First-principles data

trigonal Ta₂WSi₃C₆ in P3m1 by DFT (PBEsol) → conventional cell volume (12 atoms) 142.8 Å³, volume per atom 11.90 Å³